Formula; Space group; Method; Result
TaAu; #129; PBEsol; "lowest q = 0 optical phonon frequency ν_opt (minus sign if imaginary) 51.15 cm^-1; directionally averaged linear coefficient of thermal expansion (CTE) at room temperature 9.166 ppm/K; Grüneisen coefficient at a temperature of 300 K 2.312; heat capacity Cp at room temperature 50.50 J/(mol K); entropy at 298.15 K 84.98 J/(mol K)"
B2AsSb; #160; PBEsol; "lowest q = 0 optical phonon frequency ν_opt (minus sign if imaginary) 110.1 cm^-1; directionally averaged linear coefficient of thermal expansion (CTE) at room temperature 4.673 ppm/K; basal-plane linear expansion coefficient α⊥ at room temperature 4.931 ppm/K; αc at room temperature 4.157 ppm/K; Grüneisen coefficient at a temperature of 300 K 0.879; heat capacity Cp at room temperature 72.52 J/(mol K)"
HfAuAl; #216; PET-OMAD-S (machine-learned potential); "lowest q = 0 optical phonon frequency ν_opt (minus sign if imaginary) 162.2 cm^-1; directionally averaged linear coefficient of thermal expansion (CTE) at room temperature 5.085 ppm/K; Grüneisen coefficient at a temperature of 300 K 1.067; heat capacity Cp at room temperature 70.41 J/(mol K); entropy at 298.15 K 101.43 J/(mol K)"
MgPd2Sb; Fm-3m; LDA; "lowest q = 0 optical phonon frequency ν_opt (minus sign if imaginary) 90.55 cm^-1; directionally averaged linear coefficient of thermal expansion (CTE) at room temperature 18.78 ppm/K; Grüneisen coefficient at a temperature of 300 K 3.078; heat capacity Cp at room temperature 101.64 J/(mol K); entropy at 298.15 K 167.48 J/(mol K)"